Simulation summary

- orthorhombic silver gold oxide (AgAuO) (Cmme, no. 67): B3LYP calculated widest DOS gap near the Fermi level E_F 1.986 eV, calculated energy of the lowest unoccupied state relative to the highest occupied state 1.986 eV